Computed values

Compound & Space group & Case & Functional & Result \\
\hline
Sm3Au3Bi4 & I-43d & at 300 K & r²SCAN+rVV10 & lattice thermal conductivity 1.3 W/(m K); isotopically pure lattice thermal conductivity 1.4 W/(m K); lattice thermal conductivity in 100 nm grains 0.90 W/(m K); lattice thermal diffusivity 0.86 mm²/s; isochoric heat capacity 1.56 MJ/(m³ K); heat capacity weighted anharmonic linewidth percent of frequency 1.6 \\
AgGaGeO4 & I-4 & at 600 K & r²SCAN & lattice thermal conductivity (a) 1.4 W/(m K); lattice thermal conductivity (b) 1.4 W/(m K); lattice thermal conductivity (c) 1.1 W/(m K) \\
Rb2Cd(SeO3)2 & R-3m & at 300 K & r²SCAN & lattice thermal conductivity (a) 1.6 W/(m K); lattice thermal conductivity (b) 1.6 W/(m K); lattice thermal conductivity (c) 0.97 W/(m K) \\
Ba$_{4}$CoRe$_{2}$O$_{12}$ & R-3m & at 300 K & r²SCAN+U & lattice thermal conductivity (a) 3.4 W/(m K); lattice thermal conductivity (b) 3.4 W/(m K); lattice thermal conductivity (c) 2.4 W/(m K) \\
tetragonal NdRbTe₄ & P4/nbm, No. 125 & at 300 kelvin & r²SCAN+rVV10 & lattice thermal conductivity 1.3 W/(m K); isotopically pure lattice thermal conductivity 1.3 W/(m K); lattice thermal conductivity in 100 nm grains 0.97 W/(m K); lattice thermal diffusivity 1.1 mm²/s; isochoric heat capacity 1.12 MJ/(m³ K); heat capacity weighted anharmonic linewidth percent of frequency 2.4 \\
GaAlO$_{3}$ & Pna2$_{1}$ & at 600 K & r²SCAN & lattice thermal conductivity 2.7 W/(m K); isotopically pure lattice thermal conductivity 2.7 W/(m K); lattice thermal conductivity in 100 nm grains 2.5 W/(m K); lattice thermal diffusivity 0.70 mm²/s; isochoric heat capacity 3.87 MJ/(m³ K); heat capacity weighted anharmonic linewidth percent of frequency 3.8 \\
Sr$_{3}$Ga$_{2}$Sb$_{4}$ & C2/c & at 300 K & r²SCAN+rVV10 & lattice thermal conductivity (a) 1.3 W/(m K); lattice thermal conductivity (b) 1.4 W/(m K); lattice thermal conductivity (c) 1.1 W/(m K) \\
Li3AlSiO5 & Pna21 & at 300 K & r²SCAN & lattice thermal conductivity 14 W/(m K); isotopically pure lattice thermal conductivity 14 W/(m K); lattice thermal conductivity in 100 nm grains 8.3 W/(m K); lattice thermal diffusivity 5.2 mm²/s; isochoric heat capacity 2.75 MJ/(m³ K); heat capacity weighted anharmonic linewidth percent of frequency 1.0 \\
La2YInO6 & P21/c & at 300 K & r²SCAN & lattice thermal conductivity 2.7 W/(m K); isotopically pure lattice thermal conductivity 2.7 W/(m K); lattice thermal conductivity in 100 nm grains 2.0 W/(m K); lattice thermal diffusivity 1.1 mm²/s; isochoric heat capacity 2.37 MJ/(m³ K); heat capacity weighted anharmonic linewidth percent of frequency 3.8 \\
TbMoB4 & Pbam & at 300 K & r²SCAN & lattice thermal conductivity (a) 31 W/(m K); lattice thermal conductivity (b) 30 W/(m K); lattice thermal conductivity (c) 40 W/(m K) \\